Simulation summary

When BiMgMn2O6 (No. 146) is calculated with r2SCAN+U, the unit-cell volume (hexagonal axes) is 327.3 Å³ and the number of formula units Z is 3.